DFT results

formula & space group & functional & remark & result \\
\hline
TaAlAg$_{4}$ & #216 & MACE-MPA-0 (machine-learned potential) & - & unit-cell volume 434.9 Å³; number of atoms in the cell 24; volume per atom 18.12 Å³ \\
HfMoN$_{2}$ & #187 & DFT (PBE) & - & cell volume (4 atoms) 43.41 Å³ \\
ordered Mg$_{3}$Sc$_{0.125}$Al$_{1.875}$N$_{4}$ & #1 & r2SCANh & - & cell volume 780.5 Å³; number of atoms in the cell 72; volume per atom 10.84 Å³ \\
rutile tin(IV) oxide & #136 & r2SCAN meta-GGA & - & cell volume 72.52 Å³; number of atoms in the cell 6; volume per atom 12.09 Å³ \\
Nb$_{2}$CuP & #11 & r2SCAN meta-GGA & - & volume of the conventional unit cell 117.8 Å³; number of atoms in the cell 8 \\
Cs$_{2}$In$_{2}$As$_{2}$O & #12 & DFT (PBEsol) & - & unit cell volume 407.9 Å³; number of atoms in the cell 14; volume per atom 29.14 Å³ \\
thorium oxide selenide & #129 & SevenNet-0 (machine-learned potential) & - & conventional cell volume 116.1 Å³; number of formula units Z 2; volume per atom 19.36 Å³ \\
RuMo & #166 & DFT (PBE) & - & cell volume (hexagonal axes) 89.07 Å³; number of formula units Z 3 \\
YZrF$_{7}$ & #4 & r2SCAN meta-GGA & - & volume of the conventional unit cell (18 atoms) 278.6 Å³ \\
AlNbCN & #187 & r2SCAN meta-GGA & - & cell volume 79.63 Å³; number of atoms in the cell 8; volume per atom 9.954 Å³ \\
PdHgS$_{2}$ & #156 & HSE06 hybrid DFT & doubtful: it relaxed to a cell whose proportions differ from the given one's by over 8% & conventional cell volume (Z = 1) 95.56 Å³; volume per atom 23.89 Å³ \\
NaGeCl$_{3}$ & #161 & r2SCAN meta-GGA & - & unit cell volume (hexagonal axes) 796.2 Å³; number of formula units Z 6 \\